Crystal  Space group  Functional  Refraction index  Optical anisotropy Δn
orthorhombic YPS  Pnma  r2SCAN, of the electrons alone, at long wavelengths  3.280  0.428
ThRuTe  F-43m  r2SCAN, of the electrons alone, at long wavelengths  4.401  0.000
hexagonal K2Lu3O(PO4)3  P63/m  r2SCAN, of the electrons alone, at long wavelengths  1.738  0.060
monoclinic Sr2YVO6  P21/c  r2SCAN, of the electrons alone, at long wavelengths  2.281  0.007
Na3Lu2(PO4)3  C2/c  r2SCAN, of the electrons alone, at long wavelengths  1.605  0.026
CsAsTeO6  P312  r2SCAN, of the electrons alone, at long wavelengths  1.714  0.197
orthorhombic PdS2  -  r2SCAN, of the electrons alone, at long wavelengths  3.343  1.467
IrSbAs  P21/c  r2SCAN, of the electrons alone, at long wavelengths  4.360  0.357
tetragonal BaLa2ZnO5  I4/mcm  r2SCAN, of the electrons alone, at long wavelengths  2.112  0.027
Ba2CaF6  P-62m  r2SCAN, of the electrons alone, at long wavelengths  1.573  0.008
trigonal Rb2HfF6  P-3m1  r2SCAN, of the electrons alone, at long wavelengths  1.460  0.016
tetragonal Mg2TaCu3P4  P-42m  LDA, of the electrons alone, at long wavelengths  3.253  0.162
cubic CaTiF6  Fm-3m  r2SCAN, of the electrons alone, at long wavelengths  1.430  0.000
monoclinic Ca4MgSi2N6  C2/m  r2SCAN, of the electrons alone, at long wavelengths  2.166  0.031
hexagonal Sm3CuSnS7  P63  r2SCAN, of the electrons alone, at long wavelengths  2.661  0.041
orthorhombic Cu3TaTe2Se2  Cmm2  r2SCAN, of the electrons alone  2.742  0.091